Calculated properties

crystal & space group & case & functional & conduction-band effective mass [m_e] \\
\hline
orthorhombic aluminum antimonate & Pnc2, #30 & - & r2SCAN & 0.34 \\
hexagonal CsSbZn & P$\bar{6}$m2, #187 & - & r2SCAN & 0.07 \\
rhombohedral Al$_{2}$N$_{5}$Sc$_{2}$Y & R3m, #160 & - & EV93 & 0.32 \\
monoclinic Gd$_{4}$N$_{2}$Se$_{3}$ & C2/m, #12 & - & r2SCAN & 1.00 \\
rhombohedral Li$_{3}$ScSe$_{3}$ & R$\bar{3}$, #148 & - & r2SCAN & 2.20 \\
CsK3Cd2Pb2 & Pm & - & r2SCAN & 0.47 \\
TlPbMn2Cl8 & P-3 & - & r²SCAN+U+rVV10 & 0.46 \\
trigonal Cl$_{6}$CsMnY & P312, #149 & - & r²SCAN+U+rVV10 & 5.80 \\
CrSeBr & C2/m & on the lattice of CrTeBr & HSE06 & 0.56 \\
orthorhombic C$_{16}$H$_{14}$O$_{6}$ & Pba2, #32 & - & r²SCAN+rVV10 & 6.80 \\
TlAg2AsS4 & I222 & - & r2SCAN & 1.10 \\
trigonal S$_{2}$Se$_{4}$Sn$_{3}$ & P3m1, #156 & - & LDA & 0.33 \\